{"formula": "tetragonal Li₄SO", "sg": "P4/mmm", "xc": "PET-OMAD-S (machine-learned potential)", "unit-cell volume (Z = 1) [Å³]": 68.24}